Simulation summary

When the actinium magnesium iron oxide Ac2MgFeO6 (#12) is calculated with r2SCAN+U, the electron band mass is 1.10 mₑ.

When C24H16S2 (#14) (at 2 gigapascals) is calculated with HSE06+D3, the electron band mass is 1.96 mₑ.

We ran DFT (r2SCAN) on Ca4P6O19 (#2) and found that its electron band mass is 0.53 mₑ.

We ran r2SCAN+U on CsZnMnF6 (Imma) and found that its electron band mass is 7.20 mₑ.

When the sodium barium plutonium bromide Na2BaPuBr8 (#10) is calculated with r2SCAN+rVV10, the electron band mass is 22.00 mₑ.

When the strontium tin telluride SrSn2Te3 (#164) is calculated with rVV10+SOC, the electron band mass is 0.13 mₑ.

When the magnesium silver aluminum telluride Mg2AgAlTe4 (#121) is calculated with DFT-PBEsol, the electron band mass is 0.14 mₑ.

When the cadmium beryllium mercury telluride CdBe2HgTe4 (#121) is calculated with hybrid DFT (HSE06), the electron band mass is 0.27 mₑ.